Calculated properties

Crystal; Symmetry; System; Method; Result
LaHf; No. 221; -; DFT (PBEsol); "single-crystal elastic constant C11 54.31 GPa; single-crystal elastic constant C12 60.13 GPa; single-crystal elastic constant C44 39.13 GPa"
SrPb2N2; No. 164; on the lattice of SrCa2N2; PET-MAD-S 1.6 (machine-learned potential); "single-crystal elastic constant C11 99.18 GPa; single-crystal elastic constant C12 64.82 GPa; single-crystal elastic constant C13 126.0 GPa; single-crystal elastic constant C33 90.75 GPa; single-crystal elastic constant C44 35.64 GPa"